## MnNH·NH3 (P21/c)
r2SCAN+U+rVV10 results
crystallographic density D$_{x}$: 2.23 g/cm3
decomposition energy ΔE$_{d}$ (compound minus competing phases): 23 meV atom⁻¹